First-principles data

Formula	Space group	Functional	Result
Hf8Rh2AgAu	I4/mmm	r²SCAN+SOC	conventional cell volume (Z = 2) 467.1 Å³
TiVN2	R-3m	DFT-r2SCAN	cell volume V (hexagonal axes, Z = 3) 111.4 Å³